DFT-r2SCAN predicts that InKI4 (I-42m) has a cell volume of 588.1 Å³ and a number of formula units Z of 2.
DFT-PBE gives MoTi3N2 (Imm2) a cell volume (12 atoms) of 150.8 Å³.
DFT-r2SCAN gives NbAg3SeTe3 (R3m) a cell volume (hexagonal axes) of 771.6 Å³ and a number of atoms in the cell of 24.
HSEsol+SOC gives NiW (Pmma) a cell volume of 50.76 Å³, a number of atoms in the cell of 4 and a volume per atom of 12.69 Å³.
DFT-r2SCAN predicts that CoZr3Hf3As2 (P-62m) has a cell volume (Z = 1) of 171.1 Å³.
DFT-r2SCAN gives Ba6Ni5Se15 (R32) a cell volume (hexagonal axes) of 2024 Å³ and a number of atoms in the cell of 78.
r2SCAN+rVV10 gives InGaSe3 (Cmc21) a cell volume of 512.3 Å³, a number of formula units Z of 4 and a volume per atom of 25.62 Å³.
MACE-MPA-0 (machine-learned potential) gives HfNb11 (Immm) a cell volume of 445.7 Å³ and a number of formula units Z of 2.